Computed values

Compound & Symmetry & Case & Theory & Remark & Result \\
\hline
ordered Mg$_{0.25}$Cd$_{0.5}$Zn$_{0.25}$Se & I-4 & - & r²SCAN+rVV10 & - & vibrational entropy (50 K) 12.8 J/(mol K); vibrational entropy (100 K) 31.0 J/(mol K); vibrational entropy (200 K) 58.6 J/(mol K); vibrational entropy (298 K) 77.0 J/(mol K); vibrational entropy (600 K) 110.8 J/(mol K); vibrational entropy (1000 K) 136.2 J/(mol K) \\
half-Heusler LuNiSb & F-43m & at 8 GPa & PET-OMAD-S (machine-learned potential) & - & lowest optical phonon at the zone centre (negative if imaginary) 175.2 cm⁻¹; mean linear thermal expansion coefficient at 300 K 8.571 10⁻⁶/K; mean Grüneisen parameter at 300 K 1.655; heat capacity at constant pressure at 300 K 72.03 J/(mol K); entropy at 298.15 K 104.07 J/(mol K) \\
Sb-alloyed Cu$_2$Al$_3$ (Sb site fraction 2/12 on the Al sublattice) & - & - & r2SCAN & it fails the test of stability & volume change on forming from the elements 0.895 %; heat of formation -0.0528 eV/atom; energy above competing phases 0.20 eV/atom \\
AuAl$_2$ with Pt substituted for 1 of the 7 Au atoms and Pb for 3 of the 14 Al atoms & - & - & r2SCAN & it fails the test of stability & volume change on forming from the elements 7.89 %; heat of formation -0.353 eV/atom; energy above competing phases 0.11 eV/atom \\
Zr$_2$Ti$_3$VO$_2$ & Imm2 & - & PBEsol+DMFT & - & electronic heat capacity coefficient γ 16.744 mJ/(mol K²) \\
sulvanite Cu3NbTe4 & P-43m & - & r²SCAN+rVV10, harmonic & - & top of the phonon spectrum by r2SCAN 269 cm⁻¹; vibrational entropy at 298 K by r2SCAN 311.2 J/(mol K); most imaginary phonon (negative, or 0 if there is none) by r2SCAN 0 cm⁻¹; root-mean-square displacement of Te along one axis at 0 K by r2SCAN 0.0385 Å; mean frequency of Te's vibrations by r2SCAN 121 cm⁻¹; mean force constant of Te by r2SCAN 138 N/m \\
Co$_4$Ni & I4/m & - & r2SCAN & - & energy above hull 27 meV/atom; cohesive energy 4.70 eV/atom; states at Fermi level 0.90 per eV per atom; unenhanced Sommerfeld coefficient 10.60 mJ/(mol K²); density 9.14 g/cm³ \\
Ni$_2$PtAg$_3$Bi$_6$ & R-3 & - & PBEsol+DMFT & - & electronic heat capacity coefficient γ 12.49 mJ/(mol K²) \\
Ce6PuO12 & R-3 & - & r²SCAN+U & - & states at Fermi level 1.36 per eV per atom; unenhanced Sommerfeld coefficient 61.0 mJ/(mol K²); density 7.14 g/cm³; states at Fermi level with spin-orbit coupling 1.36 per eV per atom \\
Ta$_3$VO$_8$ & Cm & - & r2SCAN & - & energy above hull 92 meV/atom; cohesive energy 7.13 eV/atom; states at Fermi level 0.07 per eV per atom; unenhanced Sommerfeld coefficient 2.0 mJ/(mol K²); density 7.64 g/cm³; formation energy with spin-orbit coupling -2.857 eV/atom \\
YCrO4 & I4122 & - & r²SCAN+U & - & vibrational entropy (50 K) 6.0 J/(mol K); vibrational entropy (100 K) 27.6 J/(mol K); vibrational entropy (200 K) 76.8 J/(mol K); vibrational entropy (298 K) 117.6 J/(mol K); vibrational entropy (600 K) 205.8 J/(mol K); vibrational entropy (1000 K) 277.8 J/(mol K) \\
Pd5Ag2Sb & I4/mmm & - & PBEsol, harmonic, at constant volume & - & harmonic heat capacity at 298 K by PBEsol 192.8 J/(mol K) \\